Ni2ErB2 [#15], (010) slab, no spin by DFT (r2SCAN) => E_vac − EF 3.85 eV
OsNdI [#164], (0001) slab by r2SCAN+rVV10 => E_vac − EF 4.55 eV
Ag6GeO8S [#141], (101) slab, terminated by O over 2 Ag, 2 O and O by DFT (r2SCAN) => E_vac − EF 5.51 eV
AlW3 [#223], (100) slab, terminated by a half-occupied layer of W over W2Al by DFT (r2SCAN) => E_vac − EF 4.51 eV
GaIrS [Pmn21], (011) surface, ending in half a plane of S over Ga and Ir by DFT (r2SCAN) => E_vac − EF 4.78 eV
InIrMg [#47], (111) slab by DFT (r2SCAN) => E_vac − EF 4.21 eV
TaInSe2 [#187], (10-10) slab, terminated by InSe2 over Ta by DFT (r2SCAN) => E_vac − EF 5.18 eV
HgTe3 [#229], (211) slab by r2SCAN+rVV10 => E_vac − EF 4.77 eV
SnTi5 [#11], (001) slab by DFT (r2SCAN) => E_vac − EF 4.16 eV
Zr4ON [#109], (101) slab, terminated by Zr over Zr2N, Zr and N by DFT (r2SCAN) => E_vac − EF 4.12 eV
OsWTa2 [#225], (331) slab by DFT (r2SCAN) => E_vac − EF 4.47 eV
VTiZr2N4 [#160], (11-20) slab, 7.7 Å film by optPBE-vdW => E_vac − EF 3.46 eV
TaAu2 [P6/mmm], (30-31) surface by DFT (r2SCAN) => E_vac − EF 4.75 eV
MgSc3C4 [#71], (101) slab by DFT (r2SCAN) => E_vac − EF 3.09 eV
Pt2Nb3Ta3 [#155], (10-10) slab, 6.3 Å film by HSE03 => E_vac − EF 4.01 eV
AlGaCo2 [#225], (110) slab, 10.0 Å film by DFT (LDA) => E_vac − EF 5.12 eV
ZrTi2Ru3 [P4/mmm], (110) surface, 4.4 Å film by DFT (r2SCAN) => E_vac − EF 4.25 eV
tau-manganese aluminum [#123], (101) slab, terminated by MnAl over MnAl by DFT (r2SCAN) => E_vac − EF 4.66 eV
Rh2As [Pnma], (100) surface by DFT (r2SCAN) => E_vac − EF 4.75 eV
Ti5Si2P2 [Cmce], (110) surface, ending in half a plane of Ti over Ti and Si by DFT (r2SCAN) => E_vac − EF 3.48 eV
Ti2BN [#63], (101) slab by DFT (r2SCAN) => E_vac − EF 3.59 eV
Sr2Pt2Ge [Fdd2], (111) surface, ending in SrPt over Sr by DFT (r2SCAN) => E_vac − EF 2.69 eV
holmium digallide [#191], (10-11) slab, terminated by Ga over Ho by DFT (r2SCAN) => E_vac − EF 4.16 eV
Mn3Ti5 [#123], (101) slab, terminated by Mn over Mn and Mn by DFT (r2SCAN) => E_vac − EF 3.82 eV
Ba2P [#227], (110) slab, 11.6 Å film by hybrid DFT (HSE06) => E_vac − EF 2.19 eV
AgCu3Sc4 [#123], (001) slab, terminated by Ag over Sc by DFT (r2SCAN) => E_vac − EF 3.91 eV
InLu4N3 [#194], (10-12) slab by DFT (r2SCAN) => E_vac − EF 3.03 eV
SnIn3Ba2 [#8], (100) slab, terminated by a half-occupied layer of Ba over In by DFT (r2SCAN) => E_vac − EF 2.94 eV
Al2Co3W [#123], (101) slab, 5.3 Å film by DFT-PBEsol => E_vac − EF 4.20 eV
Sc2Ni2In, (100) film, about 7 Å thick (on the ordered crystal's own axes), with Pd for the outermost Ni by DFT (LDA) => E_vac − EF 3.76 eV
GaAg6Au5 [#71], (001) slab, 6.0 Å film by r2SCAN+SOC => E_vac − EF 4.59 eV
beta-Nb2C [P-31m], (2-1-12) surface by DFT (r2SCAN) => E_vac − EF 2.98 eV